First-principles data

Compound	Space group	Method	Result
Ba3Sr3AuZn2	#44	r²SCAN	closest Sr–Zn contact distance 3.33 Å; closest Sr–Au contact distance 3.40 Å; closest Ba–Au contact distance 3.47 Å
SrPt3Ge	#63	r²SCAN	closest Pt–Ge contact distance 2.37 Å; closest Sr–Pt contact distance 3.05 Å
ScCo4Ge6	#121	r²SCAN	closest Co–Ge contact distance 2.26 Å; closest Sc–Co contact distance 2.85 Å
MgPtSn	#216	r²SCAN	closest Mg–Pt contact distance 2.73 Å; closest Pt–Sn contact distance 2.73 Å
CsCl-type strontium sulfide	-	r²SCAN	closest Sr–S contact distance 3.16 Å
MgTiRh2	#123	r²SCAN	closest Ti–Rh contact distance 2.62 Å; closest Mg–Rh contact distance 2.73 Å
MgZn2-type DyOs2	-	r²SCAN	distance between nearest osmium atoms 2.56 Å; closest Dy–Os contact distance 3.09 Å
YMgPt2Ge2	#164	r²SCAN	closest Pt–Ge contact distance 2.49 Å; closest Mg–Pt contact distance 2.86 Å; closest Y–Ge contact distance 3.15 Å
KAg2IrBr8	#2	r²SCAN+rVV10	closest Ir–Br contact distance 2.48 Å; closest Ag–Br contact distance 2.57 Å; closest K–Br contact distance 3.17 Å
Ca6Pt2Ag	#71	r²SCAN	closest Ca–Pt contact distance 2.86 Å; closest Pt–Ag contact distance 2.97 Å; closest Ca–Ag contact distance 3.25 Å
Hf2CCl2	#164	r²SCAN+rVV10	closest Hf–C contact distance 2.27 Å; closest Hf–Cl contact distance 2.64 Å
RuPd7	#225	r²SCAN	distance between nearest palladium atoms 2.76 Å; closest Ru–Pd contact distance 2.76 Å
β-MnTe2O5	-	r²SCAN+U	closest Te–O contact distance 1.86 Å; closest Mn–O contact distance 2.16 Å
Cu3ZrSe4	#215	r²SCAN	closest Cu–Se contact distance 2.49 Å; closest Zr–Se contact distance 2.54 Å
LiAgF2	C2/m	r²SCAN	closest Li–F contact distance 2.02 Å; closest Ag–F contact distance 2.13 Å
Cs3ScU2Te6	#12	r²SCAN+rVV10	closest Sc–Te contact distance 3.00 Å; closest U–Te contact distance 3.18 Å; closest Cs–Te contact distance 3.74 Å